Simulation summary

LaCoZnGa2 (I-4m2) was studied in DFT (PBEsol), where its v<sub>t</sub> (polycrystal) equals 2.087 km s⁻¹ and its θ<sub>D</sub> from the mean sound velocity equals 266.6 K. Within Stillinger-Weber (force field), Hg<sub>2</sub>Cd<sub>2</sub>SSe<sub>3</sub> (Pm) is found to have a v<sub>t</sub> (polycrystal) of 1.951 km s⁻¹ and a θ<sub>D</sub> from the mean sound velocity of 215.8 K. Al<sub>7</sub>PSb<sub>6</sub> (I-4m2) was studied in DFT (PBEsol), where its v<sub>t</sub> (polycrystal) equals 2.737 km s⁻¹ and its θ<sub>D</sub> from the mean sound velocity equals 299.6 K. AlRuSrO<sub>6</sub> (P312) was studied in DFT (r2SCAN), where its v<sub>t</sub> (polycrystal) equals 3.004 km s⁻¹ and its θ<sub>D</sub> from the mean sound velocity equals 426.5 K. GaLiSeS (I2<sub>1</sub>2<sub>1</sub>2<sub>1</sub>) was studied in PET-MAD-S 1.6+D3(BJ) (machine-learned potential), where its v<sub>t</sub> (polycrystal) equals 2.445 km s⁻¹ and its θ<sub>D</sub> from the mean sound velocity equals 293.5 K.